With DFT (r2SCAN), we obtain for Ca2Ga2GeO7 [P21] a cell volume (24 atoms) of 322.8 Å³ and a volume per atom of 13.45 Å³. With DFT-PBEsol, we obtain for PbGe [#51] (remark: doubtful: it relaxed to a cell whose proportions differ from the given one's by over 8%) a cell volume of 125.6 Å³, a number of atoms in the cell of 4 and a volume per atom of 31.40 Å³. Calculations on K2TiF4Cl2 [#12] with mBEEF yield a cell volume (Z = 2) of 355.7 Å³. With DFT (r2SCAN), we obtain for Mg7Rh2Sn2 [#71] a cell volume (22 atoms) of 429.7 Å³.